Computed values

## L10 CuAu
HSE06 results
unit cell volume (2 atoms): 29.64 Å³

## CoFe (Pm-3m)
WC results
unit-cell volume: 22.24 Å³
number of formula units Z: 1